Calculated properties

1. Pt9FeV2 (P4/mmm, #123): HSE06 hybrid DFT density of states within about 0.4 eV of the Fermi level 0.408 states/eV per atom, spin polarisation near the Fermi level -1.45 %, largest spin moment on one atom 3.860 μB
2. GaCu2RuSc4 (R-3m, #166): r²SCAN+SOC density of states within about 0.4 eV of the Fermi level 0.556 states/eV per atom
3. AlNiCo8Nb2 (P3m1, #156), gold dopant on a cobalt site (site 4 of 4), 1 in every 24 substituted: DFT (PBEsol) density of states within about 0.4 eV of the Fermi level 1.312 states/eV per atom, spin polarisation near the Fermi level -17.30 %, net spin moment of the cell 14.11 μB, largest spin moment on one atom 1.398 μB
4. Mo2SbTe3 (P-3m1, #164): vdW-DF2 density of states within about 0.4 eV of the Fermi level 0.786 states/eV per atom
5. GaMoZr4 (P4/mcc, #124): DFT (PBEsol) density of states within about 0.4 eV of the Fermi level 1.039 states/eV per atom, shear modulus (Hill average) 35.62 GPa, Young's modulus (Hill average) 97.37 GPa, elastic constant C11 171.1 GPa, elastic constant C12 102.9 GPa, elastic constant C13 94.30 GPa
6. Ag4BC (P4/mmm, #123): HISS density of states within about 0.4 eV of the Fermi level 0.379 states/eV per atom
7. SrCa2Ni3Si6 (C2/m): r2SCAN meta-GGA density of states within about 0.4 eV of the Fermi level 0.320 states/eV per atom, highest zone-centre vibration of the computed cell 371.5 cm⁻¹, energy of mixing from SrNiSi2 and CaNiSi2 in the R-3m structure 5.447 meV/atom
8. D022 titanium trialuminide (I4/mmm, #139), manganese dopant on an aluminum site (site 1 of 2), 1 in every 27 substituted: r2SCAN meta-GGA density of states within about 0.4 eV of the Fermi level 0.486 states/eV per atom, spin polarisation near the Fermi level 4.10 %, net spin moment of the cell 3.255 μB, largest spin moment on one atom 3.753 μB
9. TiMo3S6Te2 (P3m1), on the lattice of ZrMo3S6Te2: rMS-RPBEl density of states within about 0.4 eV of the Fermi level 0.229 states/eV per atom
10. InZnCa (Pnma, #62), neutral calcium vacancy, calculated in a cell of 24 atoms: r2SCAN meta-GGA density of states within about 0.4 eV of the Fermi level 0.421 states/eV per atom
11. Rh4GaAl3 (P4/mmm), Au substituting for Rh, 1 in 16: DFT (PBEsol) density of states within about 0.4 eV of the Fermi level 0.450 states/eV per atom
12. PtTaSe2Te2 (P-3m1, #164): HSE06 hybrid DFT density of states within about 0.4 eV of the Fermi level 0.284 states/eV per atom
13. ScY3La2Te6 (P-1, #2), neutral scandium on the yttrium site (site 1 of 2), calculated in a cell of 36 atoms: v2-sregTM density of states within about 0.4 eV of the Fermi level 0.732 states/eV per atom
14. NbIr3 (Pm-3m), Sb substituting for Ir, 1 in 24: HSE06 hybrid DFT density of states within about 0.4 eV of the Fermi level 0.266 states/eV per atom
15. NbSc3O (Pm-3m, #221), neutral oxygen vacancy, calculated in a cell of 40 atoms: DFT (PBEsol) density of states within about 0.4 eV of the Fermi level 1.047 states/eV per atom
16. Au8Ag2InSn (C2/m): r2SCAN meta-GGA density of states within about 0.4 eV of the Fermi level 0.271 states/eV per atom, energy of mixing from Au4AgIn and Au4AgSn in the C2/m structure 0.569 meV/atom